MACE-MPA-0 (machine-learned potential) gives lonsdaleite (C) (P63/mmc) a cell volume (4 atoms) of 23.13 Å³. DFT-r2SCAN predicts that Mg$_{2}$ZnP$_{2}$ (#72) has a conventional cell volume (20 atoms) of 360.0 Å³. DFT-PBEsol predicts that CaAg$_{2}$ZnF$_{8}$ (#12) has a cell volume V (Z = 2) of 342.8 Å³. r²SCAN+rVV10 gives Cs3PtH (Pm-3m) a cell volume of 169.7 Å³ and a number of atoms in the cell of 5. MS1 gives Cu$_{3}$Te$_{2}$ (#99) a cell volume of 94.11 Å³ and a number of formula units Z of 1. DFT-PBEsol gives TaTiSi2 (Pmn21) a unit cell volume of 117.5 Å³ and a number of formula units Z of 2. DFT (LDA) predicts that MgCd$_{2}$ZnTe$_{4}$ (#156) has a unit-cell volume of 247.7 Å³ and a number of atoms in the cell of 8. DFT-PBE predicts that BaEu$_{2}$SiO$_{5}$ (#140) has a unit-cell volume of 539.6 Å³ and a number of formula units Z of 4.